According to Boltzmann equation in r2SCAN+U, rhombohedral Hg2NiTeO6 in R-3 has a relative contribution of phonon coherences to the lattice thermal conductivity at 300 K (BTE, r2SCAN+U) of 7.81 % and a r2SCAN+U BTE mode-averaged phonon linewidth normalized by frequency at 300 K of 3.07 %.
According to Boltzmann equation in r2SCAN+U, LiNiTiO4 in C2/c has a relative contribution of phonon coherences to the lattice thermal conductivity at 300 K (BTE, r2SCAN+U) of 7.16 % and a r2SCAN+U average phonon linewidth-to-frequency ratio at 300 K of 2.8 %.